r2SCAN+rVV10 gives AgTe2S (No. 8) a CIE 1976 lightness of 81, an a* (CIELAB colour) of -2, a b* of -2 and a chroma (C*ab) of 3.